InBNP (space group P3m1, no. 156), at 8 GPa
functional: r²SCAN
calculated minimum direct band gap: 0.196 eV